thallium copper iron fluoride TlCuFeF₆ (C2, monoclinic)
functional: r2SCAN+U
convex hull distance ΔE_hull: 35 meV/atom
mass density: 4.91 g/cm3
heat of formation with spin-orbit effects included: -2.202 eV/atom